MS1 predicts that A15 V₃Sb (No. 223) has a unit cell volume (8 atoms) of 118.5 Å³ and a volume per atom of 14.81 Å³.